Simulation summary

| compound | space group | method | remark | photon energy at which the direct absorption coefficient reaches 1 μm⁻¹ [eV] | calculated absorption onset relative to the band gap [eV] | photon energy at which the direct absorption coefficient reaches 10 μm⁻¹ [eV] | α_direct at λ = 589 nm [per μm] | ideal solar cell efficiency for a 0.5 μm thick absorber with direct absorption only [%] |
|---|---|---|---|---|---|---|---|---|
| BaCaZnS3 | Cmcm | r²SCAN shifted to the HSE06 gap | - | 3.76 | 0.63 | 4.69 | 0.00 | 0.8 |
| Ca₃PbCl₈ | R3̄m | r²SCAN+rVV10 shifted to the HSE06 gap | - | 5.52 | 0.35 | 5.52 | 0.00 | 0.0 |
| K₂LiSnF₆ | R3̄m | r²SCAN shifted to the HSE06 gap | - | 3.67 | 0.15 | 4.86 | 0.00 | 0.6 |
| SrNiCoF6 | P-31c | r²SCAN+U shifted to the HSE06 gap | - | 5.60 | 0.40 | 8.35 | 0.00 | 0.0 |
| Li₄P₂O₇ | P2₁/c | r²SCAN shifted to the HSE06 gap | - | 8.49 | 0.75 | 9.33 | 0.00 | 0.0 |
| KLi₃GeO₄ | P1̄ | r²SCAN shifted to the HSE06 gap | - | 6.21 | 0.22 | 6.65 | 0.00 | 0.0 |
| C₁₂H₈CuN₄O₂ | P2₁ | r²SCAN+rVV10 shifted to the HSE06 gap | - | 3.46 | 0.33 | 3.99 | 0.00 | 1.2 |
| CaSnI₄ | P2/m | r²SCAN+rVV10 shifted to the HSE06 gap | - | 3.23 | 0.20 | 3.51 | 0.00 | 2.5 |
| CuSO4 | P-42c | r²SCAN shifted to the HSE06 gap | - | 3.37 | 0.20 | 3.37 | 0.00 | 1.8 |
| C₁₀H₁₀AgBF₄N₄S | P2₁2₁2 | r²SCAN+rVV10 shifted to the HSE06 gap | - | 4.02 | 0.04 | 4.25 | 0.00 | 0.0 |
| Er2H2I3Cl | P3m1 | r²SCAN+rVV10 shifted to the HSE06 gap | 4f levels left out | 4.19 | 0.22 | 4.39 | 0.00 | 0.0 |
| BeMnSi2O6 | C2/c | r²SCAN+U shifted to the HSE06 gap | - | 6.56 | 1.48 | 7.63 | 0.00 | 0.0 |
| Sr2Sn3O8 | C2/m | r²SCAN shifted to the HSE06 gap | - | 4.56 | 0.45 | 5.31 | 0.00 | 0.0 |
| AgZr2(PO4)3 | R-3c | r²SCAN shifted to the HSE06 gap | - | 5.94 | 0.13 | 6.67 | 0.00 | 0.0 |
| Sr₂MnO₃F | P4/nmm | r²SCAN+U shifted to the HSE06 gap | - | 3.55 | 0.76 | 4.25 | 0.00 | 1.3 |
| C₁₀H₁₀Br₆N₂O₂U | P1̄ | r²SCAN shifted to the HSE06 gap + spin-orbit coupling | - | 3.46 | 0.05 | 4.38 | 0.00 | 1.4 |
| gamma-CaCl₂·4H₂O | - | r²SCAN+rVV10 shifted to the HSE06 gap | - | 7.11 | 0.17 | 7.70 | 0.00 | 0.0 |
| RuC₄O₄ | Ibam | r²SCAN+rVV10 shifted to the HSE06 gap | - | 3.46 | 0.35 | 3.49 | 0.00 | 1.4 |
| SrHfO3 | P4/mbm | r²SCAN shifted to the HSE06 gap | - | 5.64 | 0.33 | 6.19 | 0.00 | 0.0 |
| LiAgF₄ | C2/m | r²SCAN shifted to the HSE06 gap | - | 3.23 | 0.32 | 3.92 | 0.00 | 2.3 |
| Ti(AsO₄)F | C2/c | r²SCAN shifted to the HSE06 gap | - | 4.82 | 0.26 | 4.99 | 0.00 | 0.0 |
| BiTi2TaO8 | C2/m | r²SCAN shifted to the HSE06 gap | - | 3.74 | 0.32 | 4.22 | 0.00 | 0.5 |
| Na₂Ag₂CdCl₆ | C2/m | r²SCAN shifted to the HSE06 gap | - | 4.40 | 0.62 | 5.12 | 0.00 | 0.0 |
| Co2P2O7 | P-1 | r²SCAN+U shifted to the HSE06 gap | - | 4.99 | 0.12 | 6.28 | 0.00 | 0.0 |
| K₃ReO₂(CN)₄ | P1̄ | r²SCAN shifted to the HSE06 gap | - | 5.15 | 1.21 | 5.18 | 0.00 | 0.0 |